Calculated properties

crystal  space group  functional  result
BaFeSi4O10  P4/ncc  vdW-DF-cx  volume of the unit cell 920.3 Å³; number of formula units Z 4; volume per atom 14.38 Å³
HfNb2C3  P-3m1, no. 164  PBEsol  volume of the unit cell 160.6 Å³; number of atoms in the cell 12
BiCdO3  R3, no. 146  r2SCAN  volume of the unit cell (hexagonal axes) 432.3 Å³; number of atoms in the cell 30
LiFeSiO4  C2221  r2SCAN  volume of the unit cell 343.0 Å³; number of atoms in the cell 28